DFT results

ScIn3Al3N7 (Cm) | r2SCAN | avg. distance from In to its 4 NNs 2.151 Å